First-principles data

Task: estimate the r²SCAN result for intermetallic Ti3VZn4 (space group Pmmm).
Answer: mean atomic volume 15.0 Å^3/atom

Task: estimate the r²SCAN result for silver titanium oxide (AgTiO3) (space group P-1).
Answer: mean atomic volume 12.4 Å^3/atom